First-principles data

At the DFT (r2SCAN) level, ScCrC2 (P63/mmc) shows a chroma C* of 10, a lightness L* of 71, a redness a* of 10, a yellowness b* of 4, a least plasma energy over polarisations of 2.76 eV and a ratio of the second-greatest to the greatest of the three principal plasma energies of 0.65. According to DFT (r2SCAN), L21 Rh₂MnAl has a chroma C* of 1, a lightness L* of 76, a redness a* of 0.00, a yellowness b* of 1, a least plasma energy over polarisations of 3.74 eV and a ratio of the second-greatest to the greatest of the three principal plasma energies of 1.